| crystal | space group | theory | result |
|---|---|---|---|
| Ba1 Cu1 Sb1 Se3 | Pbam | r²SCAN+rVV10 | electron density of states mass 0.54 m_e; effective density of conduction states at 300 K 1e+19 per cm³; distance to the next conduction band 0.23 eV; hole mass 2.5 m_e; hole density of states mass 3.6 m_e; effective density of valence states at 300 K 1.7e+20 per cm³ |
| Br6 H8 N2 Se1 | Fm-3m | r²SCAN+rVV10 | electron density of states mass 0.85 m_e; effective density of conduction states at 300 K 2e+19 per cm³; distance to the next conduction band 1.35 eV; hole mass 1.4 m_e; hole density of states mass 6.2 m_e; effective density of valence states at 300 K 3.9e+20 per cm³ |
| rubidium terbium indium iodide RbTbIn2I6 | R3 | r²SCAN+rVV10 | electron density of states mass 5.0 m_e; effective density of conduction states at 300 K 2.8e+20 per cm³; distance to the next conduction band 0.00 eV; hole mass 0.87 m_e; hole density of states mass 0.85 m_e; effective density of valence states at 300 K 2e+19 per cm³ |
| copper cobalt bromide Cu2CoBr4 | I-42m | r²SCAN+U+rVV10 | electron density of states mass 7.1 m_e; effective density of conduction states at 300 K 4.8e+20 per cm³; distance to the next conduction band of its spin 0.00 eV; hole mass 4.8 m_e; hole density of states mass 8.1 m_e; effective density of valence states at 300 K 5.8e+20 per cm³ |
| C20H13BrO5 | P-1 | r²SCAN+rVV10 | electron density of states mass 7.4 m_e; effective density of conduction states at 300 K 5e+20 per cm³; distance to the next conduction band 0.20 eV; hole mass 7.6 m_e; hole density of states mass 5.7 m_e; effective density of valence states at 300 K 3.4e+20 per cm³ |
| lithium barium uranium sulfide Li3Ba2US6 | C2/m | r²SCAN+rVV10 | electron density of states mass 18 m_e; effective density of conduction states at 300 K 1.8e+21 per cm³; distance to the next conduction band of its spin 0.00 eV; hole density of states mass 23 m_e; effective density of valence states at 300 K 2.8e+21 per cm³; distance to the next valence band of its spin 0.49 eV |
| Ba2Y2Ge4O13 | C2/c | DFT-r2SCAN | electron density of states mass 0.44 m_e; effective density of conduction states at 300 K 7.3e+18 per cm³; distance to the next conduction band 0.41 eV; hole mass 13 m_e; hole density of states mass 11 m_e; effective density of valence states at 300 K 9.3e+20 per cm³ |
| LiCu2BP2O8(OH)2 | P212121 | DFT-r2SCAN | electron density of states mass 19 m_e; effective density of conduction states at 300 K 2.1e+21 per cm³; distance to the next conduction band of its spin 0.00 eV; hole mass 34 m_e; hole density of states mass 15 m_e; effective density of valence states at 300 K 1.5e+21 per cm³ |
| Se1 Te2 Zn3 | Cc | r²SCAN+rVV10 | electron density of states mass 0.12 m_e; effective density of conduction states at 300 K 1e+18 per cm³; distance to the next conduction band 0.53 eV; hole mass 0.55 m_e; hole density of states mass 1.0 m_e; effective density of valence states at 300 K 2.5e+19 per cm³ |
| barium strontium chloride Ba3Sr2Cl10 | R-3m | r²SCAN+rVV10 | electron density of states mass 2.3 m_e; effective density of conduction states at 300 K 8.9e+19 per cm³; distance to the next conduction band 0.15 eV; hole mass 4.0 m_e; hole density of states mass 6.2 m_e; effective density of valence states at 300 K 3.9e+20 per cm³ |
| zirconium germanate (ZrGeO4) | I4_1/amd | DFT-r2SCAN | electron density of states mass 0.73 m_e; effective density of conduction states at 300 K 1.6e+19 per cm³; distance to the next conduction band 0.37 eV; hole mass 2.6 m_e; hole density of states mass 4.2 m_e; effective density of valence states at 300 K 2.2e+20 per cm³ |
| europium yttrium fluoride EuYF5 | C2/c | DFT-r2SCAN | electron density of states mass 0.56 m_e; effective density of conduction states at 300 K 1.1e+19 per cm³; distance to the next conduction band of its spin 0.41 eV; distance to the conduction bottom of the other spin 0.19 eV; hole density of states mass 44 m_e; effective density of valence states at 300 K 7.3e+21 per cm³ |
| cesium gold hydride Cs6AuH5 | C2/m | r²SCAN+rVV10 | electron density of states mass 1.2 m_e; effective density of conduction states at 300 K 3.1e+19 per cm³; distance to the next conduction band 0.60 eV; hole mass 0.79 m_e; hole density of states mass 1.6 m_e; effective density of valence states at 300 K 5.3e+19 per cm³ |
| Fr2Pu2O7 | C2/m | DFT-r2SCAN | electron density of states mass 9.8 m_e; effective density of conduction states at 300 K 7.7e+20 per cm³; distance to the next conduction band of its spin 0.18 eV; distance to the conduction bottom of the other spin 0.60 eV; hole mass 2.5 m_e; hole density of states mass 2.3 m_e |
| Cu2 Mn3 O24 P6 Sn1 | P1 | r²SCAN+U | electron density of states mass 4.3 m_e; effective density of conduction states at 300 K 2.3e+20 per cm³; distance to the next conduction band of its spin 0.16 eV; distance to the conduction bottom of the other spin 0.22 eV; hole mass 3.4 m_e; hole density of states mass 2.3 m_e |
| lead cobalt fluoride PbCoF4 | I4_1/a | r²SCAN+U | electron density of states mass 5.8 m_e; effective density of conduction states at 300 K 3.5e+20 per cm³; distance to the next conduction band of its spin 0.20 eV; hole mass 3.2 m_e; hole density of states mass 3.5 m_e; effective density of valence states at 300 K 1.6e+20 per cm³ |